Simulation summary

DFT (r2SCAN) run on HfNi2ZnSb2 (I-42d, tetragonal) finished: hull distance = 9 meV/atom, cohesive energy (E_coh) = 4.19 eV per atom, density of states at the Fermi energy = 0.04 per eV per atom, Sommerfeld parameter γ from the bare DOS at E_F = 0.48 mJ/(mol K²), density = 9.27 g cm⁻³, DFT+SOC formation energy = -0.484 eV per atom
PBEsol+DMFT run on Hf3Nb2C4 (C2/m, monoclinic) finished: electronic specific heat coefficient C_el/T = 6.444 mJ/(mol K²)
PBEsol+DMFT run on HfAlNbN3 (P3m1, trigonal) finished: electronic specific heat coefficient C_el/T = 2.484 mJ/(mol K²)
DFT (r2SCAN) run on CaLa4Ru2 (P21/m, monoclinic) finished: hull distance = 78 meV/atom, cohesive energy (E_coh) = 4.54 eV per atom, density of states at the Fermi energy = 0.64 per eV per atom, Sommerfeld parameter γ from the bare DOS at E_F = 10.64 mJ/(mol K²), density = 5.95 g cm⁻³
DFT (r2SCAN) run on YMn5Si3 (Cmcm) finished: hull distance = 107 meV/atom, cohesive energy (E_coh) = 4.18 eV per atom, density of states at the Fermi energy = 0.50 per eV per atom, Sommerfeld parameter γ from the bare DOS at E_F = 10.71 mJ/(mol K²), density = 5.42 g cm⁻³
DFT (r2SCAN) run on RuAuAl2 (Cmmm, orthorhombic) finished: hull distance = 94 meV/atom, cohesive energy (E_coh) = 4.76 eV per atom, density of states at the Fermi energy = 0.32 per eV per atom, Sommerfeld parameter γ from the bare DOS at E_F = 3.00 mJ/(mol K²), density = 10.15 g cm⁻³, DFT+SOC formation energy = -0.553 eV per atom
r²SCAN+U run on K2Na2W3MoO12 (Amm2, orthorhombic) finished: hull distance = 31 meV/atom, density of states at the Fermi energy = 0.06 per eV per atom, Sommerfeld parameter γ from the bare DOS at E_F = 2.8 mJ/(mol K²), density = 6.59 g cm⁻³, electronic density of states N(E_F) with SO coupling = 0.06 per eV per atom
PBEsol+DMFT run on HfZr2MoN4 (P-6m2, hexagonal) finished: electronic specific heat coefficient C_el/T = 9.840 mJ/(mol K²)
DFT (r2SCAN) run on AgSn2 (I4/mmm, tetragonal) finished: hull distance = 171 meV/atom, cohesive energy (E_coh) = 2.96 eV per atom, density of states at the Fermi energy = 0.39 per eV per atom, Sommerfeld parameter γ from the bare DOS at E_F = 2.73 mJ/(mol K²), density = 8.06 g cm⁻³, DFT+SOC formation energy = 0.176 eV per atom
DFT (r2SCAN) run on Zr3Al4C6 (R-3m, rhombohedral) finished: heat capacity at constant volume (50 K) = 14 J/(mol K), heat capacity at constant volume (100 K) = 69 J/(mol K), heat capacity at constant volume (200 K) = 168 J/(mol K), heat capacity at constant volume (298 K) = 228 J/(mol K), heat capacity at constant volume (600 K) = 294 J/(mol K), heat capacity at constant volume (1000 K) = 312 J/(mol K)
r²SCAN+rVV10 run on Ca2CdAs2 (Cmc21, orthorhombic) finished: heat capacity at constant volume (50 K) = 42.5 J/(mol K), heat capacity at constant volume (100 K) = 87.0 J/(mol K), heat capacity at constant volume (200 K) = 113.0 J/(mol K), heat capacity at constant volume (298 K) = 119.0 J/(mol K), heat capacity at constant volume (600 K) = 123.5 J/(mol K), heat capacity at constant volume (1000 K) = 124.0 J/(mol K)
PBEsol+DMFT run on TaNb6WC4 (P3m1, trigonal), (0001)-plane biaxial strain: -0.5% finished: electronic specific heat coefficient C_el/T = 7.55 mJ/(mol K²)
DFT (r2SCAN) run on Y2Cu4GaGe3 (P-4m2, tetragonal) finished: hull distance = 15 meV/atom, cohesive energy (E_coh) = 4.37 eV per atom, density of states at the Fermi energy = 0.31 per eV per atom, Sommerfeld parameter γ from the bare DOS at E_F = 7.3 mJ/(mol K²), density = 7.18 g cm⁻³
PET-OMAD-S (machine-learned potential) run on MgY2In (Fm-3m, cubic) finished: frequency of the lowest Γ-point optical mode (negative values denote imaginary frequencies) = 125.8 1/cm, direction-averaged CLTE at 300 K = 15.44 ×10⁻⁶ K⁻¹, mean Gruneisen parameter ⟨γ⟩ (300 K) = 1.494, heat capacity at constant pressure (300 K) = 98.08 J/(mol K), S(298.15 K) = 161.12 J/(mol K)
DFT (r2SCAN) run on YGa2Si (P4/mmm, tetragonal) finished: hull distance = 174 meV/atom, cohesive energy (E_coh) = 4.02 eV per atom, density of states at the Fermi energy = 0.38 per eV per atom, Sommerfeld parameter γ from the bare DOS at E_F = 3.64 mJ/(mol K²), density = 5.67 g cm⁻³
DFT (r2SCAN) run on Ba3NbF10 (Cmcm) finished: lattice vibrational entropy at 50 K = 39 J/(mol K), lattice vibrational entropy at 100 K = 120 J/(mol K), lattice vibrational entropy at 200 K = 272 J/(mol K), lattice vibrational entropy at 298 K = 388 J/(mol K), lattice vibrational entropy at 600 K = 616 J/(mol K), lattice vibrational entropy at 1000 K = 790 J/(mol K)
DFT (r2SCAN) run on Y2MoCrC3 (Cm) finished: hull distance = 30 meV/atom, cohesive energy (E_coh) = 6.11 eV per atom, density of states at the Fermi energy = 0.41 per eV per atom, Sommerfeld parameter γ from the bare DOS at E_F = 6.72 mJ/(mol K²), density = 6.02 g cm⁻³
DFT (r2SCAN) run on glassy Fe63B14Co13Hf10 (remark: a learned potential made the glass) finished: phonon entropy at 300 K = 3.36 k_B per atom, phonon zero-point energy = 42.7 meV/atom
DFT (r2SCAN) run on MgZr5Zn4 (P4/mmm, tetragonal) finished: hull distance = 29 meV/atom, cohesive energy (E_coh) = 3.84 eV per atom, density of states at the Fermi energy = 0.24 per eV per atom, Sommerfeld parameter γ from the bare DOS at E_F = 5.7 mJ/(mol K²), density = 6.48 g cm⁻³
DFT (r2SCAN) run on TmNi4B (P6/mmm, hexagonal) finished: hull distance = 0.0 meV/atom, density of states at the Fermi energy = 0.38 per eV per atom, Sommerfeld parameter γ from the bare DOS at E_F = 5.34 mJ/(mol K²), density = 9.66 g cm⁻³
r²SCAN+rVV10 run on Na3Ce2VSe6 (C2/m, monoclinic) finished: hull distance = 34 meV/atom, cohesive energy (E_coh) = 4.42 eV per atom, density of states at the Fermi energy = 1.07 per eV per atom, Sommerfeld parameter γ from the bare DOS at E_F = 30.4 mJ/(mol K²), density = 4.87 g cm⁻³
PET-MAD, harmonic, on a structure that the potential relaxed and DFT didn't run on Bi2Cu2Se5 (R-3m, rhombohedral) finished: MLIP ratio of the top to the bottom of the first phonon gap (1 if gapless) = 1.11, zero-point vibrational energy (ZPVE) from a machine-learning interatomic potential = 21.9 meV/atom, MLIP vibrational entropy S_vib at 298 K = 383.4 J/(mol K)
DFT (r2SCAN) run on YCu5Al (Pnma, orthorhombic) finished: hull distance = 7 meV/atom, cohesive energy (E_coh) = 4.16 eV per atom, density of states at the Fermi energy = 0.46 per eV per atom, Sommerfeld parameter γ from the bare DOS at E_F = 7.63 mJ/(mol K²), density = 7.17 g cm⁻³
DFT (r2SCAN) run on VRu3Ga2 (P4/mmm, tetragonal) finished: hull distance = 46 meV/atom, cohesive energy (E_coh) = 5.31 eV per atom, density of states at the Fermi energy = 0.39 per eV per atom, Sommerfeld parameter γ from the bare DOS at E_F = 5.46 mJ/(mol K²), density = 10.18 g cm⁻³
DFT (r2SCAN) run on Ba8IrAu3 (C222, orthorhombic) finished: hull distance = 0.0 meV/atom, cohesive energy (E_coh) = 3.31 eV per atom, density of states at the Fermi energy = 0.55 per eV per atom, Sommerfeld parameter γ from the bare DOS at E_F = 15.5 mJ/(mol K²), density = 5.39 g cm⁻³, DFT+SOC formation energy = -0.489 eV per atom
r²SCAN+rVV10 run on Cs3Y2ThS6 (C2/m, monoclinic) finished: hull distance = 17 meV/atom, cohesive energy (E_coh) = 5.08 eV per atom, density of states at the Fermi energy = 0.32 per eV per atom, Sommerfeld parameter γ from the bare DOS at E_F = 9.0 mJ/(mol K²), density = 4.76 g cm⁻³, DFT+SOC formation energy = -2.099 eV per atom
DFT (r2SCAN) run on NiCuGa6 (Cmmm) finished: hull distance = 57 meV/atom, cohesive energy (E_coh) = 3.32 eV per atom, density of states at the Fermi energy = 0.29 per eV per atom, Sommerfeld parameter γ from the bare DOS at E_F = 5.52 mJ/(mol K²), density = 6.98 g cm⁻³
DFT (r2SCAN) run on Ba2Pd5Au12 (R-3m) finished: hull distance = 3 meV/atom, cohesive energy (E_coh) = 3.83 eV per atom, density of states at the Fermi energy = 0.29 per eV per atom, Sommerfeld parameter γ from the bare DOS at E_F = 13.1 mJ/(mol K²), density = 14.19 g cm⁻³, DFT+SOC formation energy = -0.375 eV per atom
r²SCAN+rVV10 run on TiMo2Te6 (C2/m, monoclinic) finished: hull distance = 69 meV/atom, cohesive energy (E_coh) = 3.96 eV per atom, density of states at the Fermi energy = 0.35 per eV per atom, Sommerfeld parameter γ from the bare DOS at E_F = 7.47 mJ/(mol K²), density = 6.97 g cm⁻³, DFT+SOC formation energy = -0.409 eV per atom
r²SCAN+U, quasi-harmonic to first order, at constant pressure, with the electrons' part, if any run on Mn5O8 (C2/m) finished: r2SCAN+U isobaric heat capacity at 300 K = 239 J/(mol K)
DFT (r2SCAN) run on Sr2Pd2Al (C2/c, monoclinic) finished: hull distance = 0.0 meV/atom, cohesive energy (E_coh) = 3.77 eV per atom, density of states at the Fermi energy = 0.24 per eV per atom, Sommerfeld parameter γ from the bare DOS at E_F = 2.85 mJ/(mol K²), density = 5.65 g cm⁻³
DFT (r2SCAN) run on Ba5Ho8Zn4O21 (I4/m, tetragonal) finished: lattice vibrational entropy at 50 K = 80 J/(mol K), lattice vibrational entropy at 100 K = 274 J/(mol K), lattice vibrational entropy at 200 K = 650 J/(mol K), lattice vibrational entropy at 298 K = 950 J/(mol K), lattice vibrational entropy at 600 K = 1550 J/(mol K), lattice vibrational entropy at 1000 K = 2022 J/(mol K)